B2AsN in P-4m2, #115
functional: DFT-r2SCAN
cell volume V (12 atoms): 113.5 Å³

HfMnCuS4 in Imma, #74
functional: DFT-r2SCAN
cell volume V: 533.7 Å³
number of atoms in the cell: 28
volume per atom: 19.06 Å³

Pd2NiIn in P4/mmm
functional: MS1
cell volume V: 59.37 Å³
number of formula units Z: 1
volume per atom: 14.84 Å³

AlPd2 in Pnma, #62
functional: r2SCAN+D3
cell volume V (12 atoms): 169.0 Å³

PdPt in Imma, #74
functional: EAM (force field)
cell volume V: 235.8 Å³
number of formula units Z: 8

RhMo in P2/m, #10
functional: DFT-HSE06
cell volume V (6 atoms): 85.31 Å³

AlIn2ScO6 in C2/m, #12
functional: DFT (LDA)
cell volume V: 213.1 Å³
number of atoms in the cell: 20

TiTaW2 in P4/mmm
functional: DFT-r2SCAN
cell volume V: 65.49 Å³
number of atoms in the cell: 4

InSc2YN4 in Pmm2, #25
functional: rSCAN
cell volume V: 100.3 Å³
number of formula units Z: 1

HfYNO2 in I2_12_12_1, #24
functional: PET-OMat-S+D3(BJ) (machine-learned potential)
cell volume V: 259.6 Å³
number of formula units Z: 4
volume per atom: 12.98 Å³

hcp Al
functional: SevenNet-l3i5 (machine-learned potential)
cell volume V: 32.97 Å³
number of atoms in the cell: 2
volume per atom: 16.48 Å³

Mn3OC2N4 in R-3m, #166
functional: DFT-r2SCAN
cell volume V (hexagonal axes): 332.1 Å³
number of formula units Z: 3
volume per atom: 11.07 Å³

PdTa3 in Pm-3n, #223
functional: LAK
cell volume V (8 atoms): 144.0 Å³

MnAu2 in I4/mmm
functional: MACE-MPA-0 (machine-learned potential)
cell volume V: 103.5 Å³
number of atoms in the cell: 6
volume per atom: 17.26 Å³

Sr2ZnSbP in Cmc21
functional: DFT-r2SCAN
cell volume V (20 atoms): 584.8 Å³

CoAcKO4 in P2_1/m, #11
functional: r2SCAN+U
cell volume V (14 atoms): 287.0 Å³